## Cd2 Ho1 (#191), (10-11) surface, top layer Cd, then Ho
r²SCAN results
workfunction: 3.7 eV